Calculations on ScW5 intermetallic (space group C2/m, no. 12) with HSE06 hybrid DFT yield a conventional cell volume (Z = 2) of 196.9 Å³ and a volume per atom of 16.41 Å³.

Calculations on TaVN (space group P4/nmm) with PET-MAD-S 1.6 (machine-learned potential) yield a unit-cell volume (Z = 2) of 69.27 Å³ and a volume per atom of 11.55 Å³.

Calculations on Li9(CN2)4(N3) (space group I-4) with r2SCAN meta-GGA yield a unit-cell volume (Z = 2) of 592.3 Å³ and a volume per atom of 12.34 Å³.

With DFT (PBEsol), we obtain for ordered W0.5Mo0.5O3 (space group P6/mmm, no. 191) a unit cell volume of 359.7 Å³ and a number of atoms in the cell of 24.

With r2SCAN meta-GGA, we obtain for K2NiF4-type Ca2GeO4 a unit cell volume of 162.8 Å³, a number of atoms in the cell of 14 and a volume per atom of 11.63 Å³.

With DFT-LDA, we obtain for Hf2Ni3Bi3 intermetallic (space group Imm2, no. 44) a cell volume V (Z = 2) of 329.0 Å³.

Calculations on magnesium yttrium scandium oxide (MgYSc2O) (space group P4/mmm, no. 123) with vdW-DF-cx yield a volume of the unit cell (Z = 1) of 95.63 Å³.

Calculations on Sc3RhIn3Sn2 (space group P-62m) with PET-OMAD-S (machine-learned potential) yield a unit-cell volume (Z = 1) of 193.1 Å³.

With MACE-MPA-0+D3(BJ) (machine-learned potential), we obtain for InGa2AsSb2 (space group Cm, no. 8) a unit-cell volume of 686.3 Å³, a number of atoms in the cell of 24 and a volume per atom of 28.60 Å³.

Calculations on AuMg3 (space group P-6m2) with MACE-MPA-0 (machine-learned potential) yield a cell volume of 85.06 Å³, a number of formula units Z of 1 and a volume per atom of 21.27 Å³.

Calculations on Rb2MnH6 (space group Fm-3m) with r2SCAN meta-GGA yield a unit-cell volume (36 atoms) of 618.1 Å³.

Calculations on lithium mercury phosphide (Li4HgP2) (space group R-3m, no. 166) with r2SCAN+rVV10 yield a unit cell volume (hexagonal axes, 21 atoms) of 394.4 Å³ and a volume per atom of 18.78 Å³.